Calculated properties

Within optB86b-vdW, MnSbSe$_4$ (C2/m, #12) is found to have a unit cell volume of 283.0 Å³ and a number of formula units Z of 2.

Bi$_2$Al$_2$Te$_3$S$_3$ (Pm, #6) was studied in rVV10, where its unit cell volume (10 atoms) equals 277.0 Å³ and its volume per atom equals 27.70 Å³.

Within LDA, Y$_2$ZnAl (P4/mmm, #123) is found to have a unit cell volume (4 atoms) of 85.99 Å³.

Within HSE, NbAl (P4/mmm, #123) is found to have a unit cell volume (Z = 1) of 33.10 Å³ and a volume per atom of 16.55 Å³.

(SCl$_2$)(POCl$_3$) (P2$_1$/m, #11) was studied in r2SCAN+D4, where its unit cell volume equals 425.4 Å³, its number of formula units Z equals 2 and its volume per atom equals 26.59 Å³.

Within r²SCAN, NiAlON (P4/nmm, #129) is found to have a unit cell volume of 81.44 Å³ and a number of atoms in the cell of 8.

Within r2SCAN-L, TaCuZn$_2$ (P4/mmm, #123) is found to have a unit cell volume of 57.25 Å³, a number of formula units Z of 1 and a volume per atom of 14.31 Å³.

ReWS2Se2 (P-6m2) was studied in PBE+D3(BJ), where its unit cell volume equals 109.0 Å³, its number of atoms in the cell equals 6 and its volume per atom equals 18.17 Å³.

Within r2SCAN+rVV10, La2Cu2ZnCd (P-3m1) is found to have a unit cell volume of 267.2 Å³ and a number of formula units Z of 2.

Within r2SCAN+SOC, L12 La$_3$In (Pm$\bar{3}$m, #221) is found to have a unit cell volume of 130.7 Å³ and a number of atoms in the cell of 4.

Within r²SCAN, In$_5$N$_2$PAs$_2$ (Cm, #8) is found to have a unit cell volume (20 atoms) of 438.7 Å³.

Within LDA, Mg2ZrS4 (Cmmm) is found to have a unit cell volume (14 atoms) of 270.5 Å³ and a volume per atom of 19.32 Å³.

AtBr$_3$ (Cmc2$_1$, #36) was studied in HSE06+D3(BJ) (remark: doubtful: it relaxed to a cell whose proportions differ from the given one's by over 8%), where its unit cell volume (Z = 4) equals 557.9 Å³.

Within GGA-PBEsol, thallium thiogallate (I4/mcm, #140) is found to have a unit cell volume (16 atoms) of 365.9 Å³ and a volume per atom of 22.87 Å³.

Within r²SCAN, Hf$_2$ZrTi$_3$Sn$_3$ (Amm2, #38) is found to have a unit cell volume (Z = 2) of 370.1 Å³ and a volume per atom of 20.56 Å³.

Within r²SCAN, MoRh (P$\bar{6}$m2, #187) is found to have a unit cell volume (2 atoms) of 29.18 Å³ and a volume per atom of 14.59 Å³.